First-principles data

Within PBE+D4+U, tetragonal BiCuO<sub>2</sub> (P4mm, no. 99) is found to have a unit cell volume of 55.92 Å³ and a number of formula units Z of 1. Within r2SCAN, orthorhombic GaBa<sub>6</sub>Si<sub>2</sub> (Immm, no. 71) is found to have a unit cell volume (Z = 4) of 1492 Å³. rhombohedral CrSc<sub>3</sub>S<sub>6</sub> (R-3, no. 148) was studied in r2SCAN, where its unit cell volume (hexagonal axes, Z = 3) equals 605.7 Å³. NiTeSe3 (C2/m) was studied in r2SCAN, where its unit cell volume equals 480.8 Å³ and its number of atoms in the cell equals 20. Within PBEsol, tetragonal Ni<sub>2</sub>NdGeSb (P4/nmm, no. 129) is found to have a unit-cell volume (10 atoms) of 175.3 Å³. Cu5Co2PtNi6 (Cm) was studied in EAM (force field), where its cell volume (Z = 2) equals 320.2 Å³. Within AM05, rhombohedral ZrBi<sub>2</sub>SrO<sub>6</sub> (R3, no. 146) is found to have a cell volume V (hexagonal axes, 30 atoms) of 472.1 Å³. ScAlN2 (P-6m2) was studied in PBE, where its unit cell volume equals 47.71 Å³ and its number of atoms in the cell equals 4. B20 CoSi (P213) was studied in PBE, where its cell volume equals 86.93 Å³ and its number of formula units Z equals 4. trigonal RuPoBr<sub>6</sub> (P-31m, no. 162) was studied in r2SCAN+rVV10, where its volume of the unit cell (8 atoms) equals 246.6 Å³ and its volume per atom equals 30.82 Å³. AcZn2PAs2N2 (Fmm2) was studied in r2SCAN, where its cell volume equals 564.2 Å³ and its number of formula units Z equals 4. Within r2SCAN+D3(BJ), SiSSe (Pmm2) is found to have a cell volume V (Z = 1) of 68.36 Å³. Within r2SCAN, NiZn7 (Fm-3m) is found to have a conventional cell volume of 423.4 Å³, a number of formula units Z of 4 and a volume per atom of 13.23 Å³. Within r2SCAN+U, orthorhombic MnSe<sub>2</sub>O<sub>5</sub> (Fdd2, no. 43) is found to have a unit cell volume (Z = 8) of 1018 Å³. tetragonal NbYO<sub>4</sub> (P-4m2, no. 115) was studied in PBE, where its conventional cell volume (Z = 1) equals 70.41 Å³. Within PBEsol, LiTiAlGa (Pmm2) is found to have a unit-cell volume (8 atoms) of 119.0 Å³. Within WC, monoclinic AuAgPt<sub>8</sub> (P2/m, no. 10) is found to have a unit cell volume of 155.0 Å³, a number of formula units Z of 1 and a volume per atom of 15.50 Å³. triclinic C<sub>18</sub>H<sub>16</sub>O<sub>3</sub> (P-1, no. 2) was studied in r2SCAN+rVV10, where its unit cell volume (74 atoms) equals 674.1 Å³ and its volume per atom equals 9.110 Å³. cubic RuTeSe (P2<sub>1</sub>3, no. 198) was studied in r2SCAN, where its volume of the unit cell equals 240.0 Å³ and its number of atoms in the cell equals 12. Within PBEsol, rhombohedral Cd<sub>2</sub>SSe (R3m, no. 160) is found to have a volume of the unit cell (hexagonal axes) of 632.9 Å³, a number of formula units Z of 6 and a volume per atom of 26.37 Å³. Within TM, tetragonal Ti<sub>2</sub>ZrScP<sub>2</sub> (I4mm, no. 107) is found to have a volume of the conventional unit cell (12 atoms) of 195.3 Å³. cubic NiMg<sub>2</sub>H<sub>6</sub> (Fm-3m, no. 225) was studied in PBE, where its cell volume (Z = 4) equals 261.0 Å³ and its volume per atom equals 7.250 Å³. tetragonal B<sub>4</sub>As<sub>2</sub>BiSb (P-42m, no. 111) was studied in PBE, where its unit cell volume equals 132.6 Å³ and its number of atoms in the cell equals 8. Within PET-OMat-S (machine-learned potential), monoclinic Sn<sub>4</sub>Ni<sub>3</sub>Au (P2/m, no. 10) is found to have a unit-cell volume (Z = 1) of 150.8 Å³.